First-principles data

Formula & Space group & Theory & Cell volume [Å³] & Number of formula units Z \\
\hline
MnSiPO & Pmc21 & r²SCAN & 262.2 & 4 \\
CuZnW2O8 & P1, #1 & r2SCAN+U & 132.5 & 1 \\